We ran DFT-r2SCAN on cubic Pt₂Sc₂O₇ (#227) and found that its B/G is 1.95, its speed of longitudinal sound waves is 6.81 km s⁻¹, its transverse speed of sound is 3.76 km s⁻¹, its mean acoustic wave velocity is 4.19 km s⁻¹, its ΘD is 563 K and its κL,min is 1.6 W/m-K.
When orthorhombic MgTiZnGa (#47) is calculated with DFT-HSE06, the softest optical mode frequency at q = 0 (negative if unstable) is 133.1 cm-1.
When a Ti-site vacancy (V_Ti) in orthorhombic In₂TiO₅ (#62) is calculated with r2SCAN with HSE06 band edges, the number of unpaired electrons in the -2 charge state is 0.00 and the number of unpaired electrons in the -4 charge state is 0.00.
When orthorhombic KCe₂CuS₄ (#63) is calculated with DFT-r2SCAN, the hull distance is 0.0 meV per atom, the cohesive energy is 4.97 eV/atom and the theoretical density is 4.20 g/cm3.
We ran DFT-HSE06 on the (10-1) surface of Ba2In2O5 (C2/c) (ending in Ba2O2 over In2O3, from the bulk band edges) and found that its surface ionization potential (IP) is 3.97 eV.
We ran r2SCAN+rVV10 on La2AgSe (Cmcm) and found that its La 5d partial density of states at the Fermi level per eV per La atom is 0.92, its La 4f partial density of states at the Fermi level per eV per La atom is 0.12, its Ag 4d partial density of states at the Fermi level per eV per Ag atom is 0.051 and its Se 4p partial density of states at the Fermi level per eV per Se atom is 0.078.
When monoclinic C₇H₇ClO₂S (#14) is calculated with r2SCAN+rVV10, the hull distance is 286 meV per atom, the cohesive energy is 4.67 eV/atom and the theoretical density is 1.67 g/cm3.
We ran DFT-r2SCAN on ReB2 (P63/mmc) and found that its softest optical mode frequency at q = 0 (negative if unstable) is 41.62 cm-1.